Calculated properties

## cubic NbCuF<sub>6</sub> (Fm-3m, No. 225), n-type carriers
r2SCAN with spin–orbit coupling results
remark: The undoped crystal's own electrons and holes change the coefficient by 10 μV/K or more up to 10²⁰ per cm³ at 600 K and up to 10²¹ at 900 K, and the second set's often at heavier doping and lower temperature too. Those values, of which some even have their sign reversed, hang on the gap, and on giving electrons and holes the same relaxation time. r2SCAN usually makes a gap too narrow. HSE06 gives these bands a gap of 1.89 eV; The electrons are so heavy that they may hop rather than move in bands, which the calculation assumes
Seebeck coefficient at 600 K and a carrier concentration of 1e+18 cm⁻³: 386 μV/K
Seebeck coefficient at 600 K and a carrier concentration of 1e+19 cm⁻³: 229 μV/K
Seebeck coefficient at 600 K and a carrier concentration of 1e+20 cm⁻³: -398 μV/K
Seebeck coefficient at 600 K and a carrier concentration of 1e+21 cm⁻³: -273 μV/K

## monoclinic ZnCa<sub>2</sub>F<sub>6</sub> (P2<sub>1</sub>/c, No. 14), hole transport
r2SCAN with spin–orbit coupling results
remark: The holes are so heavy that they may hop rather than move in bands, which the calculation assumes
Seebeck coefficient at 600 K and a carrier concentration of 1e+18 cm⁻³: 854 μV/K
Seebeck coefficient at 600 K and a carrier concentration of 1e+19 cm⁻³: 656 μV/K
Seebeck coefficient at 600 K and a carrier concentration of 1e+20 cm⁻³: 457 μV/K
Seebeck coefficient at 600 K and a carrier concentration of 1e+21 cm⁻³: 256 μV/K

## PbSb2O6 (P-31m), holes
r2SCAN with spin–orbit coupling results
Seebeck coefficient at 600 K and a carrier concentration of 1e+18 cm⁻³: 610 μV/K
Seebeck coefficient at 600 K and a carrier concentration of 1e+19 cm⁻³: 412 μV/K
Seebeck coefficient at 600 K and a carrier concentration of 1e+20 cm⁻³: 224 μV/K
Seebeck coefficient at 600 K and a carrier concentration of 1e+21 cm⁻³: 96 μV/K

## orthorhombic DySI (Pmmn, No. 59), hole transport
r2SCAN with spin–orbit coupling results
Seebeck coefficient at 600 K and a carrier concentration of 1e+18 cm⁻³: 667 μV/K
Seebeck coefficient at 600 K and a carrier concentration of 1e+19 cm⁻³: 469 μV/K
Seebeck coefficient at 600 K and a carrier concentration of 1e+20 cm⁻³: 276 μV/K
Seebeck coefficient at 600 K and a carrier concentration of 1e+21 cm⁻³: 104 μV/K

## monoclinic Ga<sub>4</sub>CaO<sub>7</sub> (C2/c, No. 15), n-type carriers
HSE06 with spin–orbit coupling results
Seebeck coefficient at 600 K and a carrier concentration of 1e+18 cm⁻³: -458 μV/K
Seebeck coefficient at 600 K and a carrier concentration of 1e+19 cm⁻³: -264 μV/K
Seebeck coefficient at 600 K and a carrier concentration of 1e+20 cm⁻³: -100 μV/K

## beta-niobium oxynitride, hole transport
HSE06 with spin–orbit coupling results
Seebeck coefficient at 600 K and a carrier concentration of 1e+18 cm⁻³: 752 μV/K
Seebeck coefficient at 600 K and a carrier concentration of 1e+19 cm⁻³: 554 μV/K
Seebeck coefficient at 600 K and a carrier concentration of 1e+20 cm⁻³: 358 μV/K
Seebeck coefficient at 600 K and a carrier concentration of 1e+21 cm⁻³: 184 μV/K

## rhombohedral Pt<sub>3</sub>Ca<sub>2</sub>O<sub>8</sub> (R-3m, No. 166), hole transport
r2SCAN with spin–orbit coupling results
remark: The undoped crystal's own electrons and holes change the coefficient by 10 μV/K or more up to 10¹⁸ per cm³ at 900 K, and the second set's often at heavier doping and lower temperature too. Those values hang on the gap, and on giving electrons and holes the same relaxation time. r2SCAN usually makes a gap too narrow. HSE06 gives these bands a gap of 2.98 eV
Seebeck coefficient at 600 K and a carrier concentration of 1e+18 cm⁻³: 731 μV/K
Seebeck coefficient at 600 K and a carrier concentration of 1e+19 cm⁻³: 532 μV/K
Seebeck coefficient at 600 K and a carrier concentration of 1e+20 cm⁻³: 335 μV/K
Seebeck coefficient at 600 K and a carrier concentration of 1e+21 cm⁻³: 147 μV/K

## orthorhombic ZnSiN2 (Pna21), holes
HSE06 with spin–orbit coupling results
Seebeck coefficient at 600 K and a carrier concentration of 1e+18 cm⁻³: 770 μV/K
Seebeck coefficient at 600 K and a carrier concentration of 1e+19 cm⁻³: 572 μV/K
Seebeck coefficient at 600 K and a carrier concentration of 1e+20 cm⁻³: 375 μV/K
Seebeck coefficient at 600 K and a carrier concentration of 1e+21 cm⁻³: 187 μV/K

## (NH4)2NaGaF6 (Fm-3m), holes
HSE06 with spin–orbit coupling results
remark: The holes are so heavy that they may hop rather than move in bands, which the calculation assumes
Seebeck coefficient at 600 K and a carrier concentration of 1e+18 cm⁻³: 898 μV/K
Seebeck coefficient at 600 K and a carrier concentration of 1e+19 cm⁻³: 699 μV/K
Seebeck coefficient at 600 K and a carrier concentration of 1e+20 cm⁻³: 501 μV/K
Seebeck coefficient at 600 K and a carrier concentration of 1e+21 cm⁻³: 303 μV/K

## rhombohedral ordered Ga<sub>0.5</sub>Al<sub>0.5</sub>F<sub>3</sub> (R-3, No. 148), n-type carriers
r2SCAN with spin–orbit coupling results
Seebeck coefficient at 600 K and a carrier concentration of 1e+18 cm⁻³: -513 μV/K
Seebeck coefficient at 600 K and a carrier concentration of 1e+19 cm⁻³: -317 μV/K
Seebeck coefficient at 600 K and a carrier concentration of 1e+20 cm⁻³: -139 μV/K

## monoclinic BeSiAsP (Cc, No. 9), hole transport
r2SCAN with spin–orbit coupling results
Seebeck coefficient at 600 K and a carrier concentration of 1e+18 cm⁻³: 604 μV/K
Seebeck coefficient at 600 K and a carrier concentration of 1e+19 cm⁻³: 408 μV/K
Seebeck coefficient at 600 K and a carrier concentration of 1e+20 cm⁻³: 225 μV/K
Seebeck coefficient at 600 K and a carrier concentration of 1e+21 cm⁻³: 85 μV/K

## tetragonal TiBa<sub>2</sub>Si<sub>2</sub>O<sub>8</sub> (P4bm, No. 100), hole transport
HSE06 with spin–orbit coupling results
Seebeck coefficient at 600 K and a carrier concentration of 1e+18 cm⁻³: 801 μV/K
Seebeck coefficient at 600 K and a carrier concentration of 1e+19 cm⁻³: 603 μV/K
Seebeck coefficient at 600 K and a carrier concentration of 1e+20 cm⁻³: 404 μV/K
Seebeck coefficient at 600 K and a carrier concentration of 1e+21 cm⁻³: 205 μV/K